DFT (PBEsol) gives BaIBr (Pnma) a mean electronic relative permittivity of 4.326 and a long-wavelength refractive index (mean over directions) of 2.080.

r²SCAN+D3(BJ)-ATM predicts that Al₅C₃N (P6₃mc) has a mean electronic relative permittivity of 6.476 and a long-wavelength refractive index (mean over directions) of 2.545.

DFT (PBEsol) predicts that ordered CuGa₀.₅Al₀.₅S₂ (I4̄) (remark: doubtful) has a mean electronic relative permittivity of 7.762, a mean lattice thermal conductivity at 300 K of 10.55 W/(m K), a lattice thermal conductivity across the c axis at 300 K of 10.36 W/(m K), a lattice thermal conductivity along the c axis at 300 K of 10.92 W/(m K), a mean lattice thermal conductivity at 300 K with a single isotope of each element of 10.61 W/(m K) and a long-wavelength refractive index (mean over directions) of 2.786.

r²SCAN+D3(BJ)-ATM predicts that the cesium zinc iodide CsZnI₃ (Cmc2₁) (at 3 GPa) has a mean electronic relative permittivity of 4.056 and a long-wavelength refractive index (mean over directions) of 2.014.

r²SCAN+D4 gives the potassium lithium bismuth sulfide KLi₂BiS₄ (I4̄2m) a mean electronic relative permittivity of 5.034 and a long-wavelength refractive index (mean over directions) of 2.244.

DFT (PBEsol) gives KSr₂AsO (P4/mmm) (remark: doubtful) a mean electronic relative permittivity of 8.885 and a long-wavelength refractive index (mean over directions) of 2.981.

r²SCAN+D3(BJ) gives aluminum(III) oxide (C2/m) a mean electronic relative permittivity of 3.040 and a long-wavelength refractive index (mean over directions) of 1.744. Measurements on Al2O3 (amorphous) find an electronic permittivity of 3.2. Measurements on Al2O3 (sapphire, R-3c) find a refractive index of 1.762 (mean index).

AM05 gives K₂MgSiS₄ (I4̄2m) a mean electronic relative permittivity of 4.072, a long-wavelength refractive index (mean over directions) of 2.018 and a birefringence (extraordinary less ordinary index) of 0.103.

DFT (PBEsol) gives In₂SSe₂ (C2/m) (remark: doubtful) a mean electronic relative permittivity of 10.49, a mean lattice thermal conductivity at 300 K of 0.772 W/(m K), a mean lattice thermal conductivity at 300 K with a single isotope of each element of 0.773 W/(m K) and a long-wavelength refractive index (mean over directions) of 3.239.

r²SCAN+D3(BJ)-ATM gives La2HfZrO7 (Cm) (at 10 GPa) a mean electronic relative permittivity of 4.836 and a long-wavelength refractive index (mean over directions) of 2.199.

PBEsol+U predicts that cubic strontium titanium trioxide (Pm3̄m) has a mean electronic relative permittivity of 5.803, a long-wavelength refractive index (mean over directions) of 2.409 and a birefringence (extraordinary less ordinary index) of 0.000. When SrTiO3 (Pm-3m) is measured, the electronic permittivity is 5.2 (perovskite) and the refractive index is 2.4082 (cubic, at 589 nm). When SrTiO3 (phase not stated) is measured, the size of the birefringence is 0.001 (single crystal, 99% 18O-substituted, ferroelectric, approximate low-temperature maximum, zero field, rotating analyzer).

AM05 predicts that strontium dioxide (Cmcm) (+2% biaxial strain in the (001) plane) has a mean electronic relative permittivity of 2.765 and a long-wavelength refractive index (mean over directions) of 1.663.

DFT (PBEsol) gives LaSeCl (Pnma) (remark: doubtful) a mean electronic relative permittivity of 7.273 and a long-wavelength refractive index (mean over directions) of 2.697.

GAM predicts that KBa₂SbO₅ (Immm) has a mean electronic relative permittivity of 3.674 and a long-wavelength refractive index (mean over directions) of 1.917.

r²SCAN+D3(BJ) predicts that CuGa₂S₃Br (Cm) (remark: doubtful) has a mean electronic relative permittivity of 5.809 and a long-wavelength refractive index (mean over directions) of 2.410.

DFT (PBEsol) predicts that the sodium mercury selenide Na₂HgSe₂ (I4/mmm) (+1.6% biaxial strain in the (001) plane, other dimensions held) has a mean electronic relative permittivity of 4.555 and a long-wavelength refractive index (mean over directions) of 2.134.

r²SCAN+D3(BJ)-ATM gives Mg₂Sb₂O₇ (C2/m) a mean electronic relative permittivity of 3.214 and a long-wavelength refractive index (mean over directions) of 1.793.

r²SCAN+D3(BJ)-ATM predicts that ordered Na₂AgBr₁.₅Cl₁.₅ (Amm2) has a mean electronic relative permittivity of 3.249 and a long-wavelength refractive index (mean over directions) of 1.802.

DFT (PBEsol) gives KGaSbH (R3m) (remark: doubtful) a mean electronic relative permittivity of 8.982 and a long-wavelength refractive index (mean over directions) of 2.997.

DFT (r2SCAN) predicts that Cs₂SnCl₂Br₂ (I4/mmm) has a mean electronic relative permittivity of 3.649 and a long-wavelength refractive index (mean over directions) of 1.910.

DFT (r2SCAN) predicts that Ba2Mg2Te3Se (Pm) has a mean electronic relative permittivity of 6.442 and a long-wavelength refractive index (mean over directions) of 2.538.

DFT (r2SCAN) predicts that bismuth indate (R3̄) has a mean electronic relative permittivity of 5.661, a long-wavelength refractive index (mean over directions) of 2.379 and a birefringence (extraordinary less ordinary index) of -0.066.

PBEsol+U predicts that aluminum orthoniobate (P2/c) has a mean electronic relative permittivity of 5.140 and a long-wavelength refractive index (mean over directions) of 2.267.

r²SCAN+D3(BJ)-ATM predicts that the cesium lithium indium chloride Cs₂LiInCl₆ (P3̄m1) has a mean electronic relative permittivity of 2.801, a long-wavelength refractive index (mean over directions) of 1.674 and a birefringence (extraordinary less ordinary index) of 0.009.

DFT (PBEsol) predicts that CdSnGeZnO4 (Pm) (remark: doubtful) has a mean electronic relative permittivity of 10.64 and a long-wavelength refractive index (mean over directions) of 3.262.

DFT (r2SCAN) predicts that Ac2PH2Br (P-3m1) has a mean electronic relative permittivity of 6.500 and a long-wavelength refractive index (mean over directions) of 2.550.

DFT (r2SCAN) gives the rubidium rhodium fluoride Rb₃RhF₆ (R3̄) a mean electronic relative permittivity of 2.248, a long-wavelength refractive index (mean over directions) of 1.499 and a birefringence (extraordinary less ordinary index) of 0.004.

DFT (r2SCAN) gives the barium lead zirconium oxide BaPbZr₂O₆ (Imm2) a mean electronic relative permittivity of 4.978 and a long-wavelength refractive index (mean over directions) of 2.231.

HLE16 predicts that the calcium cadmium oxide CaCdO₂ (R3̄m) has a mean electronic relative permittivity of 3.814, a long-wavelength refractive index (mean over directions) of 1.953 and a birefringence (extraordinary less ordinary index) of -0.032.

DFT (PBEsol) predicts that CdMg2Zn2S2Te3 (Cm) (remark: doubtful) has a mean electronic relative permittivity of 6.803 and a long-wavelength refractive index (mean over directions) of 2.608.

DFT (PBEsol) gives In₃Al₄P₃As₄ (R3m) (remark: doubtful) a mean electronic relative permittivity of 10.48, a mean lattice thermal conductivity at 300 K of 16.28 W/(m K), a lattice thermal conductivity across the c axis at 300 K of 19.55 W/(m K), a lattice thermal conductivity along the c axis at 300 K of 9.757 W/(m K), a mean lattice thermal conductivity at 300 K with a single isotope of each element of 16.31 W/(m K) and a long-wavelength refractive index (mean over directions) of 3.237.

EV93 predicts that NaIn2I3 (Immm) has a mean electronic relative permittivity of 5.255 and a long-wavelength refractive index (mean over directions) of 2.292.